Computed values

Calculations on RhTeCl [C2/m, monoclinic] (T/K = 300) with r²SCAN+rVV10 yield a percentage ratio of third-order to harmonic forces under classical thermal sampling of 17, a percent of heat-carrying phonon scattering due to four-phonon processes of 4 and a tunnelling contribution as a percentage of thermal conductivity of 1.

Calculations on Sr4NaSb3O12 [P2_1/c, monoclinic] (T/K = 600) with DFT-r2SCAN yield a percentage ratio of third-order to harmonic forces under classical thermal sampling of 21, a percent of heat-carrying phonon scattering due to four-phonon processes of 16 and a tunnelling contribution as a percentage of thermal conductivity of 48.

With DFT-r2SCAN, we obtain for Pd4TiZrHfAs4 [Pm, monoclinic] (T/K = 600) a percentage ratio of third-order to harmonic forces under classical thermal sampling of 27, a percent of heat-carrying phonon scattering due to four-phonon processes of 8 and a tunnelling contribution as a percentage of thermal conductivity of 12.

Calculations on TaBaF7 [Pa-3, cubic] (T/K = 300) with DFT-r2SCAN yield a percentage ratio of third-order to harmonic forces under classical thermal sampling of 16, a percent of heat-carrying phonon scattering due to four-phonon processes of 17 and a tunnelling contribution as a percentage of thermal conductivity of 43.

Calculations on PdS2O7 [P2_1/c, monoclinic] (T/K = 300) with DFT-r2SCAN yield a percentage ratio of third-order to harmonic forces under classical thermal sampling of 14.

Calculations on 3R-ZrCl2 [R3m] (at 600 K) with r²SCAN+rVV10 yield a percentage ratio of third-order to harmonic forces under classical thermal sampling of 22, a percent of heat-carrying phonon scattering due to four-phonon processes of 8 and a tunnelling contribution as a percentage of thermal conductivity of 0.00.

With DFT-r2SCAN, we obtain for BaSeO4 [P2_1/c, monoclinic] (T/K = 300) a percentage ratio of third-order to harmonic forces under classical thermal sampling of 16.

Calculations on La4N2Se3 [C2/c, monoclinic] (T/K = 300) with r²SCAN+rVV10 yield a percentage ratio of third-order to harmonic forces under classical thermal sampling of 15, a percent of heat-carrying phonon scattering due to four-phonon processes of 8 and a tunnelling contribution as a percentage of thermal conductivity of 8.

Calculations on GaCaSrGeN [P2_1/m, monoclinic] (T/K = 300) with DFT-r2SCAN yield a percentage ratio of third-order to harmonic forces under classical thermal sampling of 18, a percent of heat-carrying phonon scattering due to four-phonon processes of 6 and a tunnelling contribution as a percentage of thermal conductivity of 4.

With r²SCAN+rVV10, we obtain for Ga2SiTe [I-42d, tetragonal] (T/K = 300) a percentage ratio of third-order to harmonic forces under classical thermal sampling of 17, a percent of heat-carrying phonon scattering due to four-phonon processes of 10 and a tunnelling contribution as a percentage of thermal conductivity of 1.

Calculations on FeBO3 [Pnma] (at 300 K) with r²SCAN+U yield a percentage ratio of third-order to harmonic forces under classical thermal sampling of 13, a percent of heat-carrying phonon scattering due to four-phonon processes of 4 and a tunnelling contribution as a percentage of thermal conductivity of 4.

Calculations on FeAs2 [Pnnm, orthorhombic] (T/K = 300) with DFT-r2SCAN yield a percentage ratio of third-order to harmonic forces under classical thermal sampling of 12, a percent of heat-carrying phonon scattering due to four-phonon processes of 6 and a tunnelling contribution as a percentage of thermal conductivity of 0.00.

With r²SCAN+rVV10, we obtain for Au2BaGeSe3S [P1, triclinic] (T/K = 300) a percentage ratio of third-order to harmonic forces under classical thermal sampling of 20, a percent of heat-carrying phonon scattering due to four-phonon processes of 15 and a tunnelling contribution as a percentage of thermal conductivity of 8.

With DFT-r2SCAN, we obtain for SnPdS [Pca2_1, orthorhombic] (T/K = 300) a percentage ratio of third-order to harmonic forces under classical thermal sampling of 17, a percent of heat-carrying phonon scattering due to four-phonon processes of 4 and a tunnelling contribution as a percentage of thermal conductivity of 1.

With DFT-r2SCAN, we obtain for orthorhombic SnSrO3 [Pnma, orthorhombic] (T/K = 600) a percentage ratio of third-order to harmonic forces under classical thermal sampling of 22, a percent of heat-carrying phonon scattering due to four-phonon processes of 17 and a tunnelling contribution as a percentage of thermal conductivity of 23.

Calculations on Li8CoO6 [P63cm] (at 300 K) with r²SCAN+U yield a percentage ratio of third-order to harmonic forces under classical thermal sampling of 24, a percent of heat-carrying phonon scattering due to four-phonon processes of 5 and a tunnelling contribution as a percentage of thermal conductivity of 11.

Calculations on 1T-ZrTe2 (T/K = 600) with r²SCAN+rVV10 yield a percentage ratio of third-order to harmonic forces under classical thermal sampling of 27, a percent of heat-carrying phonon scattering due to four-phonon processes of 10 and a tunnelling contribution as a percentage of thermal conductivity of 2.

Calculations on IrBiAc2O8 [P-1, triclinic] (T/K = 600) with DFT-r2SCAN yield a percentage ratio of third-order to harmonic forces under classical thermal sampling of 21, a percent of heat-carrying phonon scattering due to four-phonon processes of 10 and a tunnelling contribution as a percentage of thermal conductivity of 9.

Calculations on MoMgN2 [P6_3/mmc, hexagonal] (T/K = 300) with DFT-r2SCAN yield a percentage ratio of third-order to harmonic forces under classical thermal sampling of 9, a percent of heat-carrying phonon scattering due to four-phonon processes of 2 and a tunnelling contribution as a percentage of thermal conductivity of 0.00.

Calculations on W3CsCl9 [P-3, trigonal] (T/K = 600) with r²SCAN+U+rVV10 yield a percentage ratio of third-order to harmonic forces under classical thermal sampling of 25, a percent of heat-carrying phonon scattering due to four-phonon processes of 29 and a tunnelling contribution as a percentage of thermal conductivity of 36.

Calculations on AuF [Pnma, orthorhombic] (T/K = 300) with r²SCAN+rVV10 yield a percentage ratio of third-order to harmonic forces under classical thermal sampling of 18, a percent of heat-carrying phonon scattering due to four-phonon processes of 17 and a tunnelling contribution as a percentage of thermal conductivity of 2.

Calculations on Cr2CoSe4 [C2/m, monoclinic] (T/K = 600) with DFT-r2SCAN yield a percentage ratio of third-order to harmonic forces under classical thermal sampling of 25, a percent of heat-carrying phonon scattering due to four-phonon processes of 17 and a tunnelling contribution as a percentage of thermal conductivity of 14.

Calculations on FeSi-type RuGe (T/K = 300) with DFT-r2SCAN yield a percentage ratio of third-order to harmonic forces under classical thermal sampling of 14, a percent of heat-carrying phonon scattering due to four-phonon processes of 4 and a tunnelling contribution as a percentage of thermal conductivity of 2.

Calculations on Cs4Mn2PdF12 [I41/amd] (at 300 K) with r²SCAN+U yield a percentage ratio of third-order to harmonic forces under classical thermal sampling of 23, a percent of heat-carrying phonon scattering due to four-phonon processes of 15 and a tunnelling contribution as a percentage of thermal conductivity of 34.